compound, symmetry, theory, result
orthorhombic Tl3F5, "Pnma, orthorhombic", r2SCAN0, volume of the conventional unit cell 599.7 Å³; number of formula units Z 4
monoclinic Bi2InS4Cl, "C2/m, monoclinic", r2SCAN meta-GGA, volume of the conventional unit cell 387.5 Å³; number of atoms in the cell 16
rhombohedral YHBr, "R-3m, rhombohedral", r2SCAN+rVV10, "volume of the conventional unit cell (hexagonal axes, Z = 6) 363.6 Å³"
monoclinic TiAsSe4, "P2/m, monoclinic", r2SCAN+D3(BJ), volume of the conventional unit cell 136.3 Å³; number of formula units Z 1
orthorhombic Ca3Au, "Pnma, orthorhombic", r2SCAN meta-GGA, volume of the conventional unit cell 527.0 Å³; number of formula units Z 4
cubic Ba6In2ON, "Fm-3m, cubic", TM, volume of the conventional unit cell 1328 Å³; number of formula units Z 4
orthorhombic SnSiO4, "Cmmm, orthorhombic", r2SCAN meta-GGA, volume of the conventional unit cell (12 atoms) 118.5 Å³
MgZnIn4O8, R3m, GGA-PBEsol, volume of the conventional unit cell (hexagonal axes) 529.4 Å³; number of atoms in the cell 42
monoclinic HfTaMoC3, "C2/c, monoclinic", GGA-PBE, volume of the conventional unit cell 271.9 Å³; number of atoms in the cell 24; volume per atom 11.33 Å³
tetragonal AgAu, "P4/nmm, tetragonal", LAK, volume of the conventional unit cell 77.15 Å³; number of formula units Z 2
layered perovskite Sr2RuO4, "I4/mmm, tetragonal", MACE-MPA-0 (machine-learned potential), volume of the conventional unit cell 196.8 Å³; number of formula units Z 2
orthorhombic LiZn2, "Cmmm, orthorhombic", r2SCAN meta-GGA, volume of the conventional unit cell 167.5 Å³; number of formula units Z 4; volume per atom 13.96 Å³
cubic Mn3Co4Al, "Im-3m, cubic", r2SCAN meta-GGA, volume of the conventional unit cell (Z = 2) 182.4 Å³
rhombohedral KNbO3, "R3m, rhombohedral", GGA-PBE, volume of the conventional unit cell (hexagonal axes) 201.1 Å³; number of atoms in the cell 15
rhombohedral Pt3Ag2, "R-3m, rhombohedral", r2SCAN meta-GGA, volume of the conventional unit cell (hexagonal axes) 238.0 Å³; number of atoms in the cell 15
orthorhombic Cu3InS6, "Cmmm, orthorhombic", GGA-PBEsol, volume of the conventional unit cell (Z = 2) 355.7 Å³